DFT results

We ran DFT (r2SCAN) on monoclinic NaK<sub>2</sub>SbS<sub>3</sub> in Cc, #9 and found that its volume of the unit cell (28 atoms) is 785.4 Å³.
We ran DFT (r2SCAN) on orthorhombic Co<sub>2</sub>RbSe<sub>3</sub> in Cmcm, #63 and found that its volume of the unit cell is 627.4 Å³ and its number of formula units Z is 4.